DFT results

| Compound | Space group | System | Theory | Mean atomic volume [Å3/atom] |
|---|---|---|---|---|
| trigonal B2NP | P3m1 | (10-10) biaxial strain, ε = +3% | HSE06 | 9.1 |
| monoclinic Bi2CdS4 | C2/m | - | MACE-MPA-0 (machine-learned potential) | 25.5 |
| trigonal K3HCl2 | P-3m1 | uniaxially strained by +0.75% along [11-20] | PBEsol | 28.0 |
| hexagonal RuCo3 | P6_3/mmc | - | r2SCAN | 11.6 |